Within DFT (r2SCAN), SnGe₂O₆(110) (#15) (terminated by O over O and Sn) is found to have an occupied surface-state energy relative to the VBM of 0.15 eV, an unoccupied surface-state depth (E_c − E_ss) of 0.14 eV and a mean of the two principal surface stresses (tension positive) of 2.2 N/m.
Within r²SCAN+rVV10, Sr₂GaAsSe₅(010) (#36) (terminated by AsSe over Se) is found to have an occupied surface-state energy relative to the VBM of 0.28 eV, an unoccupied surface-state depth (E_c − E_ss) of 0.22 eV and a mean of the two principal surface stresses (tension positive) of 0.4 N/m.